PET-OMAD-S (machine-learned potential) gives Cu2SSe3SiZn [Cm] (Cm chemical order, 50% hetero-pairs) an E − E(Cm order, 67% unlike pairs) of 2.385 meV per atom.